We ran r2SCAN on SrAg2In (space group P63/mmc) and found that its field gradient Vzz (Sr) is -2.99 ×10²¹ V/m², its field gradient's asymmetry (Sr) is 0.00, its quadrupole coupling size (Sr) is 22.1 MHz, its highest NQR line (Sr) is 3.68 MHz, its field gradient Vzz (Ag) is 10.5 ×10²¹ V/m² and its field gradient's asymmetry (Ag) is 0.00.